Calculated properties

crystal; symmetry; case; functional; result
BaTiO₃/Sr₀.₅Pb₀.₅Hf₀.₇₅Ti₀.₂₅O₃ interface, strained to Sr₀.₅Pb₀.₅Hf₀.₇₅Ti₀.₂₅O₃ (001); -; -; a dielectric-dependent hybrid+SOC; "band offset VBM(BaTiO₃) − VBM(Sr₀.₅Pb₀.₅Hf₀.₇₅Ti₀.₂₅O₃) -0.508 eV; theoretical band gap Eg of BaTiO₃ 3.099 eV; theoretical band gap Eg of Sr₀.₅Pb₀.₅Hf₀.₇₅Ti₀.₂₅O₃ 3.544 eV"
BaCuRuF7; Cc; -; r2SCAN shifted to the HSE06 gap; "theoretical onset energy in excess of the band gap Eg 0.01 eV; energy at which direct absorption first reaches 10 per micrometre 2.73 eV; α_dir(589 nm) 0.00 per μm; maximum theoretical PV efficiency for a 0.5-micrometer-thick absorber (direct absorption only) 9.0 %"
GaSeTeTl; P6̄m2; biaxial ε∥ = -4.5%, (0001) plane; r2SCAN+D3(BJ); avg. in-plane stress (+ = tension) -0.553 GPa
B₄Ir₃La₂Rh₃; P2/m; -; r2SCAN; formation energy -0.7 eV/atom
Al2CO; R-3m; +1% biaxial strain in the (11-20) plane; PBEsol; theoretical lowest direct bandgap 0.466 eV
HfPbSn; Amm2; m/n superlattice, m = 1, n = 1; PBEsol; density of states within about 0.4 eV of the Fermi energy 0.422 states/eV per atom
MoPdW₂; P4/mmm; -; PBEsol; formation energy 0.2 eV/atom
CsInO; Cmce; -; r2SCAN+rVV10; "imaginary part of the interband dielectric function at 0.5 eV 21; imaginary part of the interband dielectric function at 0.75 eV 13; imaginary part of the interband dielectric function at 1 eV 7.8; imaginary part of the interband dielectric function at 1.25 eV 6.4; imaginary part of the interband dielectric function at 1.5 eV 3.8; imaginary part of the interband dielectric function at 2 eV 1.3"